With r2SCAN + SOC, we obtain for TiFeRhAl [F-43m] (remark: The undoped crystal's own electrons and holes change the coefficient by 10 μV/K or more up to 10¹⁹ per cm³ at 600 K and up to 10²⁰ at 900 K, and the second set's often at heavier doping and lower temperature too. Those values hang on the gap, and on giving electrons and holes the same relaxation time. HSE06 gives these bands a gap of 1.28 eV) an undoped electrical conductivity over relaxation time at 300 K of 0.0069 ×10¹⁸ per Ω m s, an undoped electrical conductivity over relaxation time at 600 K of 0.63 ×10¹⁸ per Ω m s and an undoped electrical conductivity over relaxation time at 900 K of 3.3 ×10¹⁸ per Ω m s.
Calculations on orthorhombic PtSiSb [Pbca, orthorhombic] with DFT-r2SCAN yield a TDDFT absorption depth at 30.4 nm of 21.4 nm, a TDDFT absorption depth at 58.4 nm of 18.0 nm, a TDDFT reflectance at 30.4 nm of 0.46 % and a TDDFT reflectance at 58.4 nm of 8.2 %.
With DFT-r2SCAN, we obtain for VCrMn2 [P4/mmm] an E_f of -0.13 eV per atom.
Calculations on rhombohedral K2HgCdBr6 [R3, rhombohedral] with r2SCAN+rVV10 shifted to the HSE06 gap yield a theoretical onset energy in excess of the band gap Eg of 0.55 eV, a direct-transition absorption onset at α = 10 × 10⁴ cm⁻¹ of 2.92 eV, a direct absorption coefficient at 589 nm of 0.017 per μm and a η_max of an ideal 0.5 μm thick solar cell (direct transitions only) of 11.6 %.
With r2SCAN+U+rVV10, we obtain for orthorhombic ordered TiI2.5Br0.5 [Amm2, orthorhombic] a density of 4.67 g/cm3 and a formation energy with SOC of -0.978 eV per atom.
Calculations on tetragonal Pd7Al [I4/mmm, tetragonal] with DFT-PBEsol yield a wavenumber of the lowest-lying optical phonon at the Brillouin zone centre (negative if imaginary) of 102.0 cm⁻¹.
With r2SCAN+rVV10 with HSE06 band edges, we obtain for the point defect Fe_{In} in indium phosphide (InP) a 0–0 transition energy for hole capture starting from charge state -1 of 0.92 eV, a dFC (hole capture, initial charge state -1) of 0.11 eV, an emission peak energy for radiative hole capture in charge state -1 of 0.81 eV and a free-to-bound emission linewidth at 300 K (hole capture in charge state -1) of 0.18 eV.
Calculations on tetragonal TiRh4Zn2Ge [P4/mmm, tetragonal] (biaxial ε∥ = -1%, (001) plane) with DFT-r2SCAN yield a mean density of states in a window of roughly ±0.2 eV centred on EF of 0.257 states/eV per atom, an E(ε) − E(0) of 2.107 meV/atom and an avg. in-plane stress (+ = tension) of -2.327 GPa.
With DFT-r2SCAN, we obtain for tetragonal CuAl4 [I4/m, tetragonal] a Cu 3d orbital occupancy per atom of 9.7, an occupied Cu 3d band centre relative to EF of -3.83 eV, an Al 3p orbital occupancy per atom of 2.2 and an occupied Al 3p band centre relative to EF of -4.56 eV.
Calculations on orthorhombic Ca5PtAg2 [Pbam, orthorhombic] with DFT-r2SCAN yield a Vzz at the Ag nucleus of -1.60 ×10²¹ V/m² and an EFG asymmetry parameter η at the Ag site of 0.66.
Calculations on inverse Heusler Fe2CoSi [F-43m, cubic] with vdW-DF-cx yield a mean atomic volume of 10.7 Å^3/atom.
With DFT-HSE06, we obtain for the point defect Fe_{i} in amorphous O-Ti (33.3 at.% Ti, balance O) (remark: this method failed its lab check; a learned potential made the glass; the carrier often lies away from the defect) a standard deviation of the (+2/+1) charge transition level above the VBM across sites of 0.10 eV and a standard deviation of the (+1/0) charge transition level above the VBM across sites of 0.09 eV.